DFT results

According to PBEsol+U, infinite-layer LaNiO2 has a net magnetic moment of 0.2 μB per atom. According to r2SCAN, La4CuN2 (Cmcm) has a net magnetic moment of 0.1 μB per atom. According to r2SCAN, Sr2ScO3 (P4/nmm) has a net magnetic moment of 0.0 μB per atom. According to r2SCAN+U+rVV10, Rb3K3MnBr8 (R-3m) has a net magnetic moment of 0.3 μB per atom. According to r2SCAN, HfMn6Si6 (P6/mmm) has a net magnetic moment of 0.0 μB per atom. At the r2SCAN+U level, Li4CuOsO6 (C2) shows a net magnetic moment of 0.0 μB per atom. According to LDA, Cr2MoZn12 (I4/m) (constrained to the Cr2MoAu12 lattice) has a net magnetic moment of 0.5 μB per atom. According to r2SCAN, Li3SbTe3 (Pna21) has a net magnetic moment of 0.0 μB per atom. According to PBEsol+SOC, Ba2VO4 (I4/mmm) (under biaxial strain of +3% in the (100) plane, other dimensions fixed) has a net magnetic moment of 0.1 μB per atom. At the r2SCAN level, ZrMn4P2 (P42/mnm) shows a net magnetic moment of 0.0 μB per atom. According to r2SCAN+U, TlNiAu2O6 (C2/c) has a net magnetic moment of 0.1 μB per atom. According to r2SCAN, Ni8Pt8B (Amm2) has a net magnetic moment of 0.5 μB per atom. At the r2SCAN level, La2Y6Sc (P-6m2) shows a net magnetic moment of 0.0 μB per atom. According to PBEsol+SOC, TiCo2Al2 (I4/mmm) (under 4 GPa pressure) has a net magnetic moment of 0.5 μB per atom. According to r2SCAN, Na2PdNpO6 (R-3) has a net magnetic moment of 0.0 μB per atom. According to PBEsol, SrRuTeO6 (P312) (ε_[0001] = -2.4%, uniaxial) has a net magnetic moment of 0.2 μB per atom. According to LDA, CrIr7 (Fm-3m) (under biaxial strain of +3% in the (111) plane, other dimensions fixed) has a net magnetic moment of 0.2 μB per atom. According to r2SCAN+U+rVV10, NaCdCrCl6 (P-31c) has a net magnetic moment of 0.0 μB per atom. At the r2SCAN level, In2MnTi2S6 (C2/m) shows a net magnetic moment of 0.5 μB per atom. At the HSE06+D3 level, AlAsO3 (R-3) shows a net magnetic moment of 0.0 μB per atom. According to r2SCAN+U, AcMnO4 (I41/amd) has a net magnetic moment of 0.0 μB per atom. At the r2SCAN level, CoPtSi (F-43m) shows a net magnetic moment of 0.0 μB per atom. According to r2SCAN, Cs2NiPd29S4 (P1) (remark: the magnetic order is undecided) has a net magnetic moment of 0.2 μB per atom. According to r2SCAN, BeAs (I4/mmm) has a net magnetic moment of 0.0 μB per atom.